First-principles data

MgLi2GeS4 in P-42m, tetragonal | DFT (r2SCAN) | unit cell volume (8 atoms): 215.0 Å³
Ga2MgGeN4 in Pmm2, orthorhombic | DFT-PBEsol | cell volume (Z = 1): 93.07 Å³
LiCd9 in P4/mmm, tetragonal | DFT (r2SCAN) | conventional cell volume: 209.4 Å³ | number of formula units Z: 1
wurtzite ZnO | revPBE+D3(BJ) | cell volume: 48.66 Å³ | number of formula units Z: 2 | volume per atom: 12.17 Å³
GaCuSr2O3S in P4/nmm, tetragonal | DFT (r2SCAN) | unit cell volume: 234.4 Å³ | number of atoms in the cell: 16 | volume per atom: 14.65 Å³
Hg4STe3 in C2/m, monoclinic | HSE03 | cell volume: 425.0 Å³ | number of formula units Z: 2
filled skutterudite Ru4EuSb12 | revPBE | unit cell volume: 842.5 Å³ | number of atoms in the cell: 34
RuSe2 in C2/m | HSE06+D3 | conventional cell volume (12 atoms): 240.5 Å³ | volume per atom: 20.04 Å³
Au4Ga3 in I4/mmm | PET-OMat-S (machine-learned potential) | unit cell volume (14 atoms): 251.9 Å³
AgRb2P in Cmcm, orthorhombic | hybrid DFT (HSE06) | unit-cell volume (Z = 4): 510.6 Å³ | volume per atom: 31.91 Å³
AlNi2Sr in R-3m, rhombohedral | DFT-PBEsol | cell volume V (hexagonal axes): 230.9 Å³ | number of atoms in the cell: 12
ZnPd5V in P4/mmm, tetragonal | DFT (r2SCAN) | volume of the conventional unit cell: 106.9 Å³ | number of formula units Z: 1
L12 AlZr3 | DFT (r2SCAN) | cell volume V: 83.84 Å³ | number of atoms in the cell: 4 | volume per atom: 20.96 Å³
ZrNi2Si2 in I4/mmm | CHGNet 0.3.0 (machine-learned potential) | unit cell volume: 138.1 Å³ | number of formula units Z: 2
Ag5Mg2Li2 in I4/mmm, tetragonal | DFT (r2SCAN) | conventional cell volume: 303.5 Å³ | number of formula units Z: 2
Hf2Ge in I4/mcm, tetragonal | SevenNet-l3i5 (machine-learned potential) | unit cell volume: 233.4 Å³ | number of atoms in the cell: 12
Sr3Al2O6 in R-3 | DFT (r2SCAN) | volume of the unit cell (hexagonal axes): 1520 Å³ | number of formula units Z: 9 | volume per atom: 15.35 Å³
NpK2I2Cl4 in C2/m, monoclinic | r2SCAN+rVV10 | volume of the unit cell: 618.8 Å³ | number of atoms in the cell: 18
CuPtO2 in P2/m, monoclinic | vdW-DF2 | cell volume V: 106.6 Å³ | number of formula units Z: 2 | volume per atom: 13.32 Å³
Sc2Ir5AlB2 in Cmmm | DFT (r2SCAN) | cell volume V (Z = 4): 543.2 Å³ | volume per atom: 13.58 Å³
Ta3NiS6 in P6322, hexagonal | DFT (r2SCAN) | volume of the conventional unit cell (20 atoms): 346.2 Å³ | volume per atom: 17.31 Å³
In2GeTe in I-42d, tetragonal | hybrid DFT (HSE06) | volume of the unit cell (Z = 4): 524.2 Å³
AuCs4I2Cl in P2/m, monoclinic | r2SCAN+rVV10 | unit cell volume (Z = 1): 395.8 Å³
HfSi5Ge6 in Cm | SevenNet-l3i5 (machine-learned potential) | unit cell volume: 514.5 Å³ | number of atoms in the cell: 24
Mg3As2 in P42/nmc, tetragonal | r2SCAN+rVV10 | cell volume: 941.2 Å³ | number of formula units Z: 8
CuTiB in Cmcm, orthorhombic | DFT (r2SCAN) | volume of the unit cell (12 atoms): 129.5 Å³ | volume per atom: 10.79 Å³
Ga3BNAs3 in Amm2, orthorhombic | DFT-PBEsol | cell volume (16 atoms): 274.9 Å³ | volume per atom: 17.18 Å³
Y3TiN4 in Pm, monoclinic | DFT-PBEsol | cell volume V (8 atoms): 122.9 Å³
SrCaZr2O6 in Cmmm | rigid-ion Morse (force field) | unit cell volume (20 atoms): 274.8 Å³
YSc2InN4 in I-4m2 | DFT-PBEsol | volume of the conventional unit cell: 197.3 Å³ | number of atoms in the cell: 16
RuZrSr2O6 in P4/mmm, tetragonal | SevenNet-l3i5 (machine-learned potential) | conventional cell volume (10 atoms): 136.4 Å³
TaNiO4 in P2/c, monoclinic | DFT (r2SCAN) | unit cell volume (Z = 2): 123.5 Å³ | volume per atom: 10.29 Å³